* Sr2Pt2Hg in Immm: r2SCAN cell volume 248.7 Å³, number of formula units Z 2